Ti2AgN [P63/mmc] | r²SCAN | unit-cell volume 108.2 Å³ | number of atoms in the cell 8 | volume per atom 13.53 Å³
Au₄Ge [I4̄2m, no. 121] | PET-OMat-S (machine-learned potential) | cell volume 195.6 Å³ | number of atoms in the cell 10 | volume per atom 19.56 Å³
Sc₂CoSi₂ [P4/mbm, no. 127] | GGA-PBEsol | unit cell volume (Z = 2) 154.3 Å³
Hf₂N₂BrI [Pmm2, no. 25] | r2SCAN+D3(BJ) | conventional cell volume (6 atoms) 133.7 Å³ | volume per atom 22.28 Å³
Sr₃Bi₂O [Cmcm, no. 63] | r²SCAN | unit cell volume 746.9 Å³ | number of atoms in the cell 24
Th₂Tc₃Al [P6₃/mmc, no. 194] | r²SCAN | volume of the unit cell (12 atoms) 234.1 Å³ | volume per atom 19.51 Å³
La2NiO4 [Cmce] | PBE+U | conventional cell volume 394.2 Å³ | number of formula units Z 4
ZrNbN₂ [P4/mmm, no. 123] | PET-OMAD-S (machine-learned potential) | volume of the conventional unit cell (Z = 1) 44.51 Å³
PdAu₆Al [P4/mmm, no. 123] | GGA-PBEsol | unit cell volume 130.6 Å³ | number of formula units Z 1
In₄Al₄N₅P₃ [Pm, no. 6] | PET-OMat-S (machine-learned potential) | cell volume V 266.5 Å³ | number of atoms in the cell 16 | volume per atom 16.65 Å³
Au₃Cu [P4/mmm, no. 123] | GGA-PBEsol | unit-cell volume 62.43 Å³ | number of atoms in the cell 4
hafnon (hafnium(IV) silicate) | DFT-LDA | cell volume 251.5 Å³ | number of atoms in the cell 24 | volume per atom 10.48 Å³
BiTe [R-3m] | GFN1-xTB (tight binding) (remark: doubtful: it relaxed to a cell whose proportions differ from the given one's by over 8%) | unit cell volume (hexagonal axes) 173.5 Å³ | number of formula units Z 3
YPt₂Ga [P6₃/mmc, no. 194] | SevenNet-l3i5 (machine-learned potential) | volume of the unit cell 152.7 Å³ | number of atoms in the cell 8
Te₃SeO₈ [C2, no. 5] | GGA-PBEsol | cell volume V 345.6 Å³ | number of formula units Z 2
PdAu₃Zn₂ [C2/m, no. 12] | r²SCAN | cell volume 394.6 Å³ | number of atoms in the cell 24